According to r2SCAN meta-GGA, the 121Sb Mössbauer parameters of CaAu4Sb (No. 216) has a Sb isomer shift δ (vs. InSb) of -3.51 mm/s and an antimony nuclear quadrupole coupling e²Qq of 0.00 mm/s. At the r2SCAN+rVV10 level, the 121Sb Mössbauer spectrum of Rb2Li4BiSb (Pmm2) shows a Sb isomer shift δ (vs. InSb) of 1.65 mm/s, an antimony nuclear quadrupole coupling e²Qq of -2.89 mm/s, a principal EFG component Vzz at the Sb site of 6.59 ×10²¹ V/m² and an antimony electric field gradient (EFG) asymmetry parameter of 0.33. At the r2SCAN meta-GGA level, the 121Sb Mössbauer spectrum of RbSbTeO6 (P312) shows a Sb isomer shift δ (vs. InSb) of 7.79 mm/s, an antimony nuclear quadrupole coupling e²Qq of -2.07 mm/s, a principal EFG component Vzz at the Sb site of 4.73 ×10²¹ V/m² and an antimony electric field gradient (EFG) asymmetry parameter of 0.00. At the r2SCAN+rVV10 level, the 121Sb Mössbauer parameters of Y8Ge3SbTe4 (No. 166) shows a Sb isomer shift δ (vs. InSb) of 1.59 mm/s, an antimony nuclear quadrupole coupling e²Qq of -0.66 mm/s, a principal EFG component Vzz at the Sb site of 1.51 ×10²¹ V/m² and an antimony electric field gradient (EFG) asymmetry parameter of 0.00. According to r2SCAN meta-GGA, the 121Sb Mössbauer parameters of InSb4F13 (No. 82) has a Sb isomer shift δ (vs. InSb) of -6.79 mm/s, an antimony nuclear quadrupole coupling e²Qq of 16.22 mm/s, a principal EFG component Vzz at the Sb site of -37.0 ×10²¹ V/m² and an antimony electric field gradient (EFG) asymmetry parameter of 0.12. According to r2SCAN meta-GGA, the 121Sb Mössbauer parameters of Mg6Pd5Sb (No. 71) has a Sb isomer shift δ (vs. InSb) of -0.33 mm/s, an antimony nuclear quadrupole coupling e²Qq of -3.36 mm/s, a principal EFG component Vzz at the Sb site of 7.66 ×10²¹ V/m² and an antimony electric field gradient (EFG) asymmetry parameter of 0.47. At the r2SCAN meta-GGA level, the 121Sb Mössbauer parameters of Zr2FeNiSb2 (No. 122) shows a Sb isomer shift δ (vs. InSb) of 2.78 mm/s, an antimony nuclear quadrupole coupling e²Qq of 2.14 mm/s, a principal EFG component Vzz at the Sb site of -4.88 ×10²¹ V/m² and an antimony electric field gradient (EFG) asymmetry parameter of 0.84. According to r2SCAN meta-GGA, the 121Sb Mössbauer spectrum of Sr2EuSbO6 (P21/c) has a Sb isomer shift δ (vs. InSb) of 8.17 mm/s, an antimony nuclear quadrupole coupling e²Qq of 0.49 mm/s, a principal EFG component Vzz at the Sb site of 1.13 ×10²¹ V/m² and an antimony electric field gradient (EFG) asymmetry parameter of 0.98. At the r2SCAN+rVV10 level, the 121Sb Mössbauer parameters of Sr2InSbTe5 (No. 36) shows a Sb isomer shift δ (vs. InSb) of -6.48 mm/s, an antimony nuclear quadrupole coupling e²Qq of 3.41 mm/s, a principal EFG component Vzz at the Sb site of -7.78 ×10²¹ V/m² and an antimony electric field gradient (EFG) asymmetry parameter of 0.07. At the r2SCAN meta-GGA level, the 121Sb Mössbauer parameters of ZrNiSb (No. 187) shows a Sb isomer shift δ (vs. InSb) of 2.89 mm/s, an antimony nuclear quadrupole coupling e²Qq of -0.97 mm/s, a principal EFG component Vzz at the Sb site of 2.22 ×10²¹ V/m² and an antimony electric field gradient (EFG) asymmetry parameter of 0.00. At the r2SCAN meta-GGA level, the 121Sb Mössbauer parameters of LiCdSbF6 (No. 149) shows a Sb isomer shift δ (vs. InSb) of -12.69 mm/s, an antimony nuclear quadrupole coupling e²Qq of 0.51 mm/s, a principal EFG component Vzz at the Sb site of -1.17 ×10²¹ V/m² and an antimony electric field gradient (EFG) asymmetry parameter of 0.00. According to r2SCAN meta-GGA, the 121Sb Mössbauer parameters of Cr3Sb(PO4)4 (No. 6) has a Sb isomer shift δ (vs. InSb) of -12.38 mm/s, an antimony nuclear quadrupole coupling e²Qq of 4.98 mm/s, a principal EFG component Vzz at the Sb site of -11.4 ×10²¹ V/m² and an antimony electric field gradient (EFG) asymmetry parameter of 0.26. According to r2SCAN meta-GGA, the 121Sb Mössbauer parameters of CoNi2Sb6 (No. 162) has a Sb isomer shift δ (vs. InSb) of -0.74 mm/s, an antimony nuclear quadrupole coupling e²Qq of -8.59 mm/s, a principal EFG component Vzz at the Sb site of 19.6 ×10²¹ V/m² and an antimony electric field gradient (EFG) asymmetry parameter of 0.40.